Computed values

At the B3LYP+SOC level, chalcopyrite cadmium silicon diarsenide (+4.5% shear strain between [110] and [001]) (remark: without LO-TO splitting) shows a top zone-centre optical mode of 377 1/cm.
According to r2SCAN, the lanthanum palladium tin germanide La2Pd4SnGe3 (P-4m2) has a DOS at the Fermi level (SOC included) of 0.60 per eV per atom.